| crystal | space group | case | method | remark | result |
|---|---|---|---|---|---|
| rhombohedral Na₆PdP₂ | R-3m | - | r²SCAN | - | electron effective mass in the ab plane 0.40 m_0; me*[001] 1.0 m_0 |
| monoclinic Ba₂YCoO₅ | P2₁/c | - | HSE06 | - | volume per atom 16.6 Å³ per atom |
| monoclinic Ag₂CO₃ | - | at p = 5 GPa | HSE06 | - | lowest optical-branch frequency at the BZ center (negative for an imaginary mode) 18.23 cm^-1 |
| SrO3 | Aea2 | Cl on O's site, site 8b at 0.12 0.14 0.62 | HSE06 | further charges may be stable | (0/1−) defect level above the top of the valence band 1.43 eV; (0/1−) defect level below the bottom of the conduction band 3.05 eV |
| rhombohedral CoCrO₃ | R-3 | - | r2SCAN+U | - | K/μ 1.69; longitudinal wave velocity 8.47 km s⁻¹; shear sound velocity 4.87 km s⁻¹; average elastic wave velocity vm 5.41 km s⁻¹; ΘD 771 K; theoretical minimum κL 2.3 W m-1 K-1 |
| orthorhombic Rb₂GaAlSe₄ | Fddd | - | r2SCAN+rVV10 shifted to the HSE06 gap | - | real part of the refractive index for E ∥ a at 589 nm 2.23; refractive index for 589 nm light polarised parallel to the b-axis 2.12; index of refraction along c at a wavelength of 589 nm 2.12 |
| monoclinic Ge₂SeS | P2₁/m | mobile electrons | PBEsol on HSE06 bands + spin-orbit coupling | - | drift mobility at 300 K 44 cm2/V·s; 300 K thermoelectric weighted mobility (μW) 140 cm2/V·s; carrier diffusion coefficient at 300 K 1.1 cm²/s; carrier momentum relaxation time τm at T = 300 K 12 fs; percentage of resistivity due to acoustic-phonon scattering, rounded to the nearest 5 percent 10; transport effective mass at 300 K 0.48 m_0 |
| monoclinic YVF₇ | P2₁/c | - | r2SCAN+U | - | net spin moment 0.11 μB/atom |
| orthorhombic In₄AlAs₅ | Imm2 | - | revPBE0 | - | theoretical band gap Eg 1.33 eV |
| monoclinic Be₂Ge₂AsP₃ | C2 | - | HSE06 + spin-orbit coupling | - | undoped electrical conductivity over relaxation time along the best-conducting direction at 900 K 0.0012 ×10¹⁸ per Ω m s; undoped electrical conductivity normalised by relaxation time τ (second principal axis, 900 K) 0.0010 ×10¹⁸ per Ω m s; lowest principal conductivity over scattering time at 900 K without doping 0.00065 ×10¹⁸ per Ω m s |
| alpha-Hg₂MoO₄ | C2/c | - | r2SCAN + spin-orbit coupling | - | intrinsic electron or hole concentration at 900 K 1.8e+15 cm^-3 |
| rhombohedral ScAgS₂ | R-3m | - | PET-OMAD-S (machine-learned potential) | - | second-order elastic constant C11 74.68 GPa; second-order elastic constant C12 30.31 GPa; second-order elastic constant C13 52.05 GPa; second-order elastic constant C33 220.5 GPa; second-order elastic constant C44 -0.50 GPa |
| tetragonal LaY₃Cu₄ | P4/mmm | - | r²SCAN | - | mean imaginary part of the interband dielectric function from 800 to 2500 nm 29 |
| monoclinic As₂TeSe₂ | C2/m | v_Se, on the 4i (0.14, 0, 0.97) site | r2SCAN+rVV10 with HSE06 band edges | further charges may be stable; The perfect crystal gains by a distortion that a defect or a carrier set off in another calculation, so it is probably unstable at 0 K, and these numbers are for the undistorted form | 0–0 transition energy for electron capture starting from charge state +1 0.64 eV; lattice reorganization energy λ (e⁻ capture, initial q = +1) 0.41 eV; ⟨ħω⟩ (e⁻ capture, initial q = +1) 14 meV; Huang–Rhys factor (lower bound) for electron capture in the +1 charge state 29.0; classical NMP barrier (e⁻ capture, initial charge state +1) 0.03 eV |
| monoclinic Pd₈Au₂Sn | C2/m | - | r²SCAN | - | shear elastic modulus 45.3 GPa; E 125 GPa; Poisson's ratio σ 0.38; crystallographic density Dx 13.1 g/cm³; bulk modulus B 173 GPa; A^U 1.7 |
| monoclinic Sr₆AuN | C2/m | - | r2SCAN+rVV10 | - | DOS(EF) (with SOC) 0.64 per eV per atom |
| CaZr5C3 | P3m1 | - | r²SCAN | the magnetic order is undecided | maximum atomic magnetic moment μ_max 0.15 μB; magnetization 0.02 T; absolute spin polarisation at the Fermi level 28 %; energy gain of the FM state over the most stable alternative spin configuration 0.0 meV per magnetic atom |
| triclinic Li₄CrNbTe₂O₁₂ | P1 | - | r²SCAN | - | E_above_hull 24 meV atom⁻¹; cohesive energy of the solid 4.72 eV per atom; crystallographic density Dx 5.13 g/cm³; energy of formation including the spin-orbit interaction -1.975 eV per atom |
| monoclinic CoNi₂Ge₂ | P2₁/m | - | r²SCAN | - | maximum atomic magnetic moment μ_max 0.72 μB; magnetization 0.00 T; absolute spin polarisation at the Fermi level 0.00 %; energy gain of the FM state over the most stable alternative spin configuration -9 meV per magnetic atom |
| cubic MgMo₂O₄ | Fd-3m | bands: r2scan, kelvin: 600 | r2SCAN+DMFT on the frontier bands at 600 K | - | instantaneous local magnetic moment along one axis from DMFT on the frontier bands 2.92 μB |
| tetragonal FeIr₅ | P4/mmm | - | r2SCAN + spin-orbit coupling | - | Fe orbital magnetic moment (spin quantization axis along c) 0.081 μB; local orbital moment on Fe for spin quantisation along the a axis 0.087 μB |
| rhombohedral Sc₉Ti₃N₁₃ | R3 | - | r²SCAN | - | incompressibility 191 GPa |
| triclinic Ba₈ScCr₇F₄₀ | P1 | - | r2SCAN+U | - | crystallographic density Dx 4.77 g/cm³; ΔE vs. competing phases 5 meV atom⁻¹ |
| monoclinic ZnIn₂SeS₃ | P2/m | p-type carriers | HSE06 + spin-orbit coupling | - | Seebeck coefficient α for a doping density of 1e+18/cm³ at 300 K 488 μV/K; Seebeck coefficient α for a doping density of 1e+19/cm³ at 300 K 292 μV/K; Seebeck coefficient α for a doping density of 1e+20/cm³ at 300 K 117 μV/K; Seebeck coefficient α for a doping density of 1e+21/cm³ at 300 K 56 μV/K |
| pyrochlore-type Sc₂Si₂O₇ | - | Ce_Sc, at the chemical potential limit most favorable to the defect | r2SCAN with HSE06 band edges | - | defect formation energy with EF halfway between the VBM and CBM 1.43 eV |
| orthorhombic LaMg₂Ga₄ | Immm | - | r²SCAN | - | (ρλ)_max (worst transport axis) 44.5 ×10⁻¹⁶ Ω m² |
| Hf2Pd9Pt | P4/mmm | - | r²SCAN | - | ε2^inter(0.5 eV) 46; ε2^inter(0.75 eV) 34; ε2^inter(1 eV) 29; ε2^inter(1.25 eV) 31; ε2^inter(1.5 eV) 26; ε2^inter(2 eV) 32 |
| Be3Cd3SeTe5 | P3m1 | - | SCAN+rVV10 | - | volume per atom 27.1 Å³ per atom |
| Sr2Ni15Zn2 | R-3m | - | r²SCAN | - | size of the Zn NMR quadrupolar coupling CQ 13.2 MHz; highest NQR transition frequency for Zn 3.97 MHz |
| P63/mmc NiSb(0001) on Fm-3m ThO2(111) | - | - | r2SCAN+rVV10 | this method failed a lab check: work of separation | ideal work of separation 2.18 J/m^2 |
| Rh (001) on top of YF₃ (001) | - | - | r2SCAN+rVV10 | - | equilibrium interfacial distance d0 2.09 Å |
| tetragonal Ba₂IrScO₆ | P4/mmm | 67% unlike-species pairs, P4/mmm ordering | r²SCAN | - | volume per atom 13.7 Å³ per atom |